Cu2 Fe2 O5 Se2 Sr3 in No. 139 was studied in r²SCAN, where its total spin moment equals 0.00 μB/formula unit. Cr1 F6 Mo1 in No. 225 was studied in r2SCAN+U, where its total magnetic moment equals 0.00 μB/formula unit.